Computed values

Compound; Space group; Functional; Result
TaWS4; P-6m2; rev-vdW-DF2; "unit cell volume 111.1 Å³; number of formula units Z 1; volume per atom 18.51 Å³"
YZr3; P4/mmm; PET-OMat-S (machine-learned potential); "volume of the unit cell 100.6 Å³; number of atoms in the cell 4"
Pb4Nb2O9; P6_3/m; PBEsol; "unit-cell volume 477.3 Å³; number of formula units Z 2"
Cr2Ir3Pt3; Fmmm; PET-OMat-S (machine-learned potential); "volume of the conventional unit cell (Z = 4) 458.6 Å³; volume per atom 14.33 Å³"
Pb2TiHfO6; P4mm; PBEsol; "cell volume 132.7 Å³; number of formula units Z 1; volume per atom 13.27 Å³"
Cs4CoO3; Imm2; r2SCAN; "unit cell volume (Z = 2) 636.6 Å³; volume per atom 39.79 Å³"
CuAu-ordered copper indium disulfide; P-4m2; HSEsol; "cell volume V 83.10 Å³; number of atoms in the cell 4; volume per atom 20.78 Å³"
silicon(IV) selenide; P2_1/c; r2SCAN+D4; unit cell volume (Z = 4) 323.0 Å³
HfZrTaN3; I4mm; MACE-MPA-0 (machine-learned potential); "volume of the unit cell (12 atoms) 139.9 Å³; volume per atom 11.66 Å³"
Sn2LaPt; Cmcm; r2SCAN; "volume of the unit cell (Z = 4) 393.1 Å³; volume per atom 24.57 Å³"
Co4Pt2TiNiAl8; Imm2; r2SCAN; "unit-cell volume 411.8 Å³; number of formula units Z 2"
ordered AlSe0.5S0.5; P3m1; MACE-MPA-0+D3(BJ) (machine-learned potential); "unit cell volume 378.0 Å³; number of atoms in the cell 16"